DFT results

ZnTe on Ga3InSb4 at −2.5% strain, cation first by PBEsol -> barrier layer strain (absolute value) 0.125 %
AlAs on GaAs at −0.5% strain, cation first by PBEsol -> barrier layer strain (absolute value) 0.763 %